First-principles data

## Cs$_4$KH$_3$F$_2$ in No. 71
r2SCAN+rVV10 results
principal EFG component V$_{zz}$ at the K site: -2.17 ×10²¹ V/m²
quadrupole asymmetry parameter for potassium: 0.31
magnitude of C$_Q$(K): 3.17 MHz
highest K NQR frequency: 1.61 MHz
principal EFG component V$_{zz}$ at the F site: 0.54 ×10²¹ V/m²
quadrupole asymmetry parameter for fluorine: 0.45

## Hf-Ir-Cu compound Hf$_4$Ir$_3$Cu in No. 139
r2SCAN results
principal EFG component V$_{zz}$ at the Hf site: -6.80 ×10²¹ V/m²
magnitude of C$_Q$(Hf): 554 MHz
highest Hf NQR frequency: 119 MHz
principal EFG component V$_{zz}$ at the Cu site: -1.94 ×10²¹ V/m²
quadrupole asymmetry parameter for copper: 0.00

## MgSnGe$_2$O$_6$ in No. 15
r2SCAN results
principal EFG component V$_{zz}$ at the Mg site: -3.32 ×10²¹ V/m²
quadrupole asymmetry parameter for magnesium: 0.83
magnitude of C$_Q$(Mg): 16.0 MHz
highest Mg NQR frequency: 4.35 MHz
principal EFG component V$_{zz}$ at the Sn site: -25.3 ×10²¹ V/m²
quadrupole asymmetry parameter for tin: 0.19

## Sr$_2$Ga$_7$Si (strontium gallium silicide) in No. 115
r2SCAN results
principal EFG component V$_{zz}$ at the Sr site: 1.24 ×10²¹ V/m²
quadrupole asymmetry parameter for strontium: 0.29
magnitude of C$_Q$(Sr): 9.16 MHz
highest Sr NQR frequency: 1.52 MHz
principal EFG component V$_{zz}$ at the Si site: -3.86 ×10²¹ V/m²
quadrupole asymmetry parameter for silicon: 0.00

## ScHf3Ir4 in Pmmm
r2SCAN results
principal EFG component V$_{zz}$ at the Sc site: 0.45 ×10²¹ V/m²
quadrupole asymmetry parameter for scandium: 0.52
magnitude of C$_Q$(Sc): 2.42 MHz
highest Sc NQR frequency: 0.504 MHz

## FeScF$_6$ (iron scandium fluoride) in No. 225
r2SCAN+U results
principal EFG component V$_{zz}$ at the Fe site: 0.00 ×10²¹ V/m²
principal EFG component V$_{zz}$ at the Sc site: 0.00 ×10²¹ V/m²
principal EFG component V$_{zz}$ at the F site: 9.17 ×10²¹ V/m²
quadrupole asymmetry parameter for fluorine: 0.00

## Rb$_3$LaAc$_2$Te$_6$ (rubidium lanthanum actinium telluride) in No. 12
r2SCAN+rVV10 results
principal EFG component V$_{zz}$ at the La site: 1.47 ×10²¹ V/m²
quadrupole asymmetry parameter for lanthanum: 0.02
magnitude of C$_Q$(La): 7.33 MHz
highest La NQR frequency: 1.57 MHz
principal EFG component V$_{zz}$ at the Ac site: 5.45 ×10²¹ V/m²
quadrupole asymmetry parameter for actinium: 0.01

## Li$_3$AgPu$_2$Se$_6$ (lithium silver plutonium selenide) in No. 12
r2SCAN results
principal EFG component V$_{zz}$ at the Ag site: 1.11 ×10²¹ V/m²
quadrupole asymmetry parameter for silver: 0.40

## KAcCr$_2$O$_8$ (potassium actinium chromium oxide) in No. 164
r2SCAN results
principal EFG component V$_{zz}$ at the K site: -1.49 ×10²¹ V/m²
quadrupole asymmetry parameter for potassium: 0.00
magnitude of C$_Q$(K): 2.17 MHz
highest K NQR frequency: 1.09 MHz
principal EFG component V$_{zz}$ at the Cr site: -0.95 ×10²¹ V/m²
quadrupole asymmetry parameter for chromium: 0.00

## Na(H$_2$)(SH) in No. 26
r2SCAN+rVV10 results
principal EFG component V$_{zz}$ at the Na site: 2.33 ×10²¹ V/m²
quadrupole asymmetry parameter for sodium: 0.04
magnitude of C$_Q$(Na): 5.85 MHz
highest Na NQR frequency: 2.93 MHz
principal EFG component V$_{zz}$ at the S site: 18.4 ×10²¹ V/m²
quadrupole asymmetry parameter for sulfur: 0.01

## Tl5YCl8 in C2
r2SCAN+rVV10 results
principal EFG component V$_{zz}$ at the Y site: 6.02 ×10²¹ V/m²
quadrupole asymmetry parameter for yttrium: 0.43

## Cs3CrO4 in C2
r2SCAN+U results
principal EFG component V$_{zz}$ at the Cr site: 8.99 ×10²¹ V/m²
quadrupole asymmetry parameter for chromium: 0.21
magnitude of C$_Q$(Cr): 32.6 MHz
highest Cr NQR frequency: 16.4 MHz

## Sc-Co-Pt-Zn compound Sc$_4$CoPt$_2$Zn in No. 166
r2SCAN results
principal EFG component V$_{zz}$ at the Co site: 0.37 ×10²¹ V/m²
quadrupole asymmetry parameter for cobalt: 0.73
magnitude of C$_Q$(Co): 3.74 MHz
highest Co NQR frequency: 0.755 MHz
principal EFG component V$_{zz}$ at the Zn site: -0.26 ×10²¹ V/m²
quadrupole asymmetry parameter for zinc: 0.13

## Ag-Sn-Bi compound Ag$_6$SnBi in No. 25
r2SCAN results
principal EFG component V$_{zz}$ at the Sn site: 1.24 ×10²¹ V/m²
quadrupole asymmetry parameter for tin: 0.21
principal EFG component V$_{zz}$ at the Bi site: -9.59 ×10²¹ V/m²
quadrupole asymmetry parameter for bismuth: 0.27
magnitude of C$_Q$(Bi): 97.8 MHz
highest Bi NQR frequency: 16.2 MHz

## Cr-Zn-Al compound CrZnAl$_2$ in No. 119
r2SCAN results
principal EFG component V$_{zz}$ at the Cr site: -1.24 ×10²¹ V/m²
quadrupole asymmetry parameter for chromium: 0.00
magnitude of C$_Q$(Cr): 4.50 MHz
highest Cr NQR frequency: 2.25 MHz
principal EFG component V$_{zz}$ at the Zn site: -2.05 ×10²¹ V/m²
quadrupole asymmetry parameter for zinc: 0.00

## Sc$_3$CS$_2$ in No. 12
r2SCAN results
principal EFG component V$_{zz}$ at the C site: 0.02 ×10²¹ V/m²

## Rb$_2$CrTe$_3$O$_{12}$ in No. 166
r2SCAN results
principal EFG component V$_{zz}$ at the Rb site: 0.59 ×10²¹ V/m²
quadrupole asymmetry parameter for rubidium: 0.36
magnitude of C$_Q$(Rb): 1.90 MHz
highest Rb NQR frequency: 0.971 MHz
principal EFG component V$_{zz}$ at the Cr site: -7.16 ×10²¹ V/m²
quadrupole asymmetry parameter for chromium: 0.74

## NaCdCrCl$_6$ (sodium cadmium chromium chloride) in No. 163
r2SCAN+U+rVV10 results
principal EFG component V$_{zz}$ at the Na site: -0.099 ×10²¹ V/m²
quadrupole asymmetry parameter for sodium: 0.01
magnitude of C$_Q$(Na): 0.249 MHz
highest Na NQR frequency: 0.125 MHz
principal EFG component V$_{zz}$ at the Cd site: 2.58 ×10²¹ V/m²
quadrupole asymmetry parameter for cadmium: 0.00

## Sc$_3$PdZn$_3$Ge$_2$ (scandium palladium zinc germanide) in No. 189
r2SCAN results
principal EFG component V$_{zz}$ at the Ge site: -6.73 ×10²¹ V/m²
quadrupole asymmetry parameter for germanium: 0.00
magnitude of C$_Q$(Ge): 31.9 MHz
highest Ge NQR frequency: 5.32 MHz

## Ti2AuZn6 in Cmmm
r2SCAN results
principal EFG component V$_{zz}$ at the Ti site: 3.02 ×10²¹ V/m²
quadrupole asymmetry parameter for titanium: 0.68
magnitude of C$_Q$(Ti): 18.1 MHz
highest Ti NQR frequency: 3.68 MHz

## BeMoF$_5$ (beryllium molybdenum fluoride) in No. 15
r2SCAN+U results
principal EFG component V$_{zz}$ at the Be site: -0.079 ×10²¹ V/m²
quadrupole asymmetry parameter for beryllium: 0.69
magnitude of C$_Q$(Be): 0.101 MHz
highest Be NQR frequency: 0.054 MHz
principal EFG component V$_{zz}$ at the Mo site: 1.22 ×10²¹ V/m²
quadrupole asymmetry parameter for molybdenum: 0.14

## Ca-Ag-Zn compound Ca$_3$Ag$_2$Zn in No. 123
r2SCAN results
principal EFG component V$_{zz}$ at the Ag site: -1.98 ×10²¹ V/m²
quadrupole asymmetry parameter for silver: 0.00
principal EFG component V$_{zz}$ at the Zn site: 0.74 ×10²¹ V/m²
quadrupole asymmetry parameter for zinc: 0.00
magnitude of C$_Q$(Zn): 2.18 MHz
highest Zn NQR frequency: 0.654 MHz

## Chevrel-phase TmMo$_6$S$_8$
r2SCAN results
principal EFG component V$_{zz}$ at the Mo site: 3.84 ×10²¹ V/m²
quadrupole asymmetry parameter for molybdenum: 0.68
magnitude of C$_Q$(Mo): 2.04 MHz
highest Mo NQR frequency: 0.570 MHz

## LiBiUS$_4$ (lithium bismuth uranium sulfide) in No. 74
r2SCAN+rVV10 results
principal EFG component V$_{zz}$ at the Li site: 0.00 ×10²¹ V/m²
principal EFG component V$_{zz}$ at the Bi site: -9.39 ×10²¹ V/m²
quadrupole asymmetry parameter for bismuth: 0.66
magnitude of C$_Q$(Bi): 95.8 MHz
highest Bi NQR frequency: 15.4 MHz